First-principles data

According to r2SCAN+rVV10, C30H20Cu4N2O16 [#2] has an electron occupation of the 2p subshell per carbon atom of 2.5, a centre of gravity of the occupied C 2p states with respect to the top of the valence band of -5.52 eV, an electron occupation of the 2p subshell per oxygen atom of 4.7 and a centre of gravity of the occupied O 2p states with respect to the top of the valence band of -4.25 eV.
According to r2SCAN+U, Mn5V4O12 [#15] has a shear modulus μ of 52 GPa and a Young's modulus (Y) of 141 GPa.
At the DFT (PBEsol) level, TiWC [#109] shows a heat of formation of -0.46 eV per atom.
At the r2SCAN+rVV10 level, C12H15N3O [P-1] shows a C44 of 9.3 GPa, a C55 of 5.0 GPa, a C66 of 6.2 GPa, a C14 of -0.7 GPa, a C15 of -1.1 GPa and a C16 of 0.5 GPa.
At the r2SCAN with HSE06 band edges level, vanadium on the Cu site in Cu2HgSiSe2S2 [#42] (remark: further charges may be stable) shows a ZPL of the conduction-band-to-defect transition (initial charge state +2) of 0.71 eV, a d_FC (electron capture, initial charge state +2) of 0.24 eV, a ⟨ħω⟩ (e⁻ capture, initial q = +2) of 30 meV, a classical electron capture barrier ΔE_b (initial charge +2) of 0.23 eV, a PL peak position for radiative electron capture by the +2 charge state of 0.47 eV and a free-to-bound emission linewidth at room temperature (electron capture in charge state +2) of 0.28 eV.
According to hybrid DFT (HSE06), a (100)-oriented surface of B3N2P [#119] (5.5 Å slab) has a surface electron affinity (EA) of 3.99 eV.
According to r2SCAN+rVV10, CsCuBr3 [C2221] has an energy above hull (E_hull) of 0.0 meV per atom, a cohesive energy of 2.99 eV per atom and a D_calc of 4.86 g/cm³.
According to r2SCAN+D4, HfSe5 [#63] has a heat of formation of -0.75 eV per atom.
At the r2SCAN+rVV10 level, Ag(NO3)2 [#15] shows a V_zz at the Ag nucleus of -6.40 ×10²¹ V/m², a quadrupole asymmetry parameter for silver of 0.01, a V_zz at the N nucleus of 1.05 ×10²¹ V/m², a quadrupole asymmetry parameter for nitrogen of 0.72, a magnitude of e²qQ/h at the N site of 0.521 MHz and a maximum nitrogen nuclear quadrupole resonance (NQR) frequency of 0.484 MHz.
According to DFT (r2SCAN), Sc2MnPt3Si4 [P-4m2] has a cell volume per atom of 16.0 A^3/atom.
At the DFT (r2SCAN) level, In2Ge2ScGaTe6 [#5] shows a density of states within about 0.4 eV of the Fermi energy of 0.291 states/eV per atom and a highest Gamma-point phonon wavenumber of the calculated cell of 194.8 cm^-1.
According to DFT (r2SCAN), the (110) surface of SrMg4Ge2 [P42/mnm] (ending in Sr2Ge2 over 2 Mg) has an E_vac − E_F of 2.86 eV.